First-principles data

At the HSE06 level, migration of the Mo interstitial in silicon carbide (SiC) (4H, singly positive, unpaired electrons: 1) (remark: In earlier runs, with structures that HSE06 relaxed itself, its barrier was 3.55 eV, so r2SCAN's may not suit this or the later methods; this method missed its lab check) shows a migration energy within the (0 0 1) plane of 3.68 eV.

According to RPA+ on HSE06's orbitals, migration of the Ga interstitial in zinc selenide (ZnSe) (zinc-blende, triply positive) (remark: this method missed its lab check) has an energy barrier for migration in three dimensions of 2.00 eV.

According to HSE06, migration of the Co interstitial in tungsten disulfide (WS2) (bulk 2H, net charge 0, unpaired electrons: 1) (remark: this method missed its lab check) has a migration energy within the (0 0 1) plane of 0.81 eV.

According to r2SCAN on a learned potential's paths, migration of the Mg interstitial in chalcopyrite magnesium germanium phosphide (ion charge: 2, path: the easiest) has a migration energy of 0.52 eV.

At the RPA+ on r2SCAN's orbitals level, migration of the Ti interstitial in yttrium oxide (Y2O3) (bixbyite, doubly positive, unpaired electrons: 2) (remark: this method missed its lab check) shows an energy barrier for migration in three dimensions of 2.04 eV.

At the RPA+ on r2SCAN's orbitals level, migration of the Ni interstitial in gallium arsenide (GaAs) (zinc-blende, net charge 0) shows an energy barrier for migration in three dimensions of 0.45 eV.

According to RPA+ on r2SCAN's orbitals, migration of the Cu interstitial in germanium dioxide (GeO2) (rutile, singly positive) (remark: this method missed its lab check) has a migration barrier along [0 0 1] of 0.09 eV.

At the HSE06 level, migration of the Ge interstitial in InGaAs2 (P-4m2, No. 115) (ordered zinc-blende, doubly positive) shows a migration barrier within the (0 0 1) plane of 1.16 eV.

At the r2SCAN on a learned potential's paths level, Al vacancy diffusion in Al8SbAs7 (F-43m, No. 216) (ion charge: 3, path: the easiest) shows a migration energy of 2.02 eV.

According to HSE06 on a learned potential's paths, Zn vacancy diffusion in ilmenite-type zinc metasilicate (ion charge: 2, path: the easiest) has a migration energy of 0.45 eV.

According to HSE06, migration of the Sb interstitial in carbon (C) (diamond-cubic, net charge 0, unpaired electrons: 1) (remark: r2SCAN's value in the smaller cell, where this and the later corrections are taken, differs from the larger cell's by 0.35 eV) has an energy barrier for migration in three dimensions of 5.84 eV.

According to r²SCAN, Ag migration by the interstitial mechanism in BeO (P63mc) (wurtzite, charge 0, unpaired electrons: 1) has a migration barrier within the (0 0 1) plane of 1.55 eV and an upper bound to the energy barrier for migration in three dimensions of 1.71 eV.

According to r²SCAN, Co migration by the vacancy mechanism in Ta (Im-3m) (bcc, on Ta's site, paired with a vacancy of Ta) has a 3D migration energy barrier Em of 1.65 eV, a highest saddle-point energy for solute jumps of 1.65 eV, a diffusional activation energy of 4.33 eV, a formation energy of a vacancy of 3.05 eV and a solute-vacancy binding energy (positive when binding is favorable) of 0.36 eV.

At the CCSD(T) embedded in RPA+ level, migration of the B interstitial in scandium oxide (Sc2O3) (bixbyite, triply positive) (remark: this method missed its lab check) shows an energy barrier for migration in three dimensions of 2.22 eV.

According to r2SCAN+rVV10 on a learned potential's paths, Zn migration by the interstitial mechanism in ZnIn2Te4 (I-4) (charge: 2, path: the easiest) has a migration energy of 1.75 eV.

According to RPA+ on HSE06's orbitals, migration of the Ga interstitial in zirconia (ZrO2) (monoclinic, singly positive) (remark: this method missed its lab check) has a migration barrier along [1 0 1] of 2.73 eV.

At the HSE06 level, migration of the Co interstitial in aluminum arsenide (AlAs) (F-43m, No. 216) (zinc-blende, singly positive, unpaired electrons: 2) shows a 3D migration energy barrier Em of 0.80 eV.

According to r²SCAN, migration of the W interstitial in silicon (Si) (Fd-3m, No. 227) (diamond-cubic, singly positive, unpaired electrons: 1) (remark: If the spin changes on the way, to 3 unpaired electrons, the barrier in r2SCAN could be as low as 2.05 eV; If the spin changes on the way, to 3 unpaired electrons, the barrier in HSE06 could be as low as 1.92 eV) has a 3D migration energy barrier Em of 2.16 eV.

According to RPA+ on HSE06's orbitals, migration of the As interstitial in cadmium telluride (CdTe) (zinc-blende, singly negative) (remark: this method missed its lab check) has an energy barrier for migration in three dimensions of 0.56 eV.

According to RPA+ on r2SCAN's orbitals, the Zr–vacancy pair moving on the Ti sublattice in titanium dioxide (TiO2) (anatase, net charge -4) (remark: The r2SCAN search in 96 sites also met a path whose top is at only about 2.0 eV; this method missed its lab check) has an energy barrier for migration in three dimensions of 2.46 eV.

At the CCSD(T) embedded in RPA+ level, the N–vacancy pair moving on the O sublattice in zirconium silicate (ZrSiO4) (zircon-type, singly positive) (remark: In r2SCAN a form with the empty site further from the guest, or the host further rearranged, lies up to 0.5 eV below the lowest compact form; The r2SCAN search in 96 sites also met a path whose top is at only about 1.8 eV; this method missed its lab check) shows a migration barrier along [1 0 0] of 2.22 eV.

At the r²SCAN level, migration of the Mo interstitial in zinc telluride (ZnTe) (F-43m, No. 216) (zinc-blende, net charge 0) (remark: The search reached its limit of time before it had tried every likely hop, so a lower path is likelier than usual; At the highest saddle the closed shell isn't the lowest electronic state; If the spin changes on the way, to 4 unpaired electrons, the barrier in r2SCAN could be as low as 0.58 eV; If the spin changes on the way, to 4 unpaired electrons, the barrier in HSE06 could be as low as 0.59 eV; If the spin changes on the way, to 2 unpaired electrons, the barrier in r2SCAN in the smaller cell could be as low as 1.16 eV) shows a 3D migration energy barrier Em of 1.97 eV.

According to r²SCAN, Mo migration by the interstitial mechanism in LiTaO3 (R3c) (rhombohedral, charge +6) (remark: In r2SCAN the search met a form with two or more host atoms on other elements' sites, 2.7 eV under the path's top; The lowest form's or the saddle's largest moves, in the smaller cell and then in HSE06, add up to over 0.8 Å, so HSE06's value is less sure) has a migration barrier within the (0 0 1) plane of 4.26 eV and an upper bound to the energy barrier for migration in three dimensions of 4.77 eV.

At the r2SCAN on a learned potential's paths level, migration of the Ge interstitial in filled skutterudite BaPt4Ge12 (path: the easiest) shows a migration energy of 0.52 eV.

According to CCSD(T) embedded in RPA+, migration of the Ca interstitial in IGZO (InGaZnO4) (ordered crystalline, doubly positive) (remark: this method missed its lab check) has a migration barrier along [0 1 0] of 1.45 eV.

According to r²SCAN, migration of the Hf interstitial in calcium fluoride (CaF2) (Fm-3m, No. 225) (fluorite-type, doubly positive, unpaired electrons: 2) has a 3D migration energy barrier Em of 2.79 eV.

According to RPA+ on HSE06's orbitals, migration of the N interstitial in germanium (Ge) (diamond-cubic, singly positive) (remark: The final single points moved r2SCAN's barrier by -0.13 eV, so it depends on the k-points, or on which electronic state a run finds; HSE06's gap at that k-point is only 0.40 eV in one structure, and the RPA is unsure at small gaps; The program warned of gap_may_close) has an energy barrier for migration in three dimensions of 0.75 eV.

At the r²SCAN level, migration of the Ar interstitial in disilicon dinitride oxide (Si2N2O) (orthorhombic, net charge 0) (remark: this method missed its lab check) shows a migration barrier along [0 0 1] of 0.81 eV.

According to RPA+ on HSE06's orbitals, migration of the Mn interstitial in gallium oxide (Ga2O3) (β-phase, triply positive, unpaired electrons: 4) (remark: this method missed its lab check) has a migration barrier along [0 1 0] of 0.59 eV.

At the r²SCAN level, Br migration by the interstitial mechanism in In2O3 (Ia-3) (bixbyite, charge +1) shows a 3D migration energy barrier Em of 1.11 eV.

According to r²SCAN, migration of the Ga interstitial in aluminum nitride (AlN) (wurtzite, triply positive) (remark: this method missed its lab check) has a migration energy within the (0 0 1) plane of 1.39 eV.

At the r2SCAN on a learned potential's paths level, migration of the Pd interstitial in Sc2Pd3Sn2 (R3m, No. 160) (path: the easiest) shows a migration energy of 1.81 eV.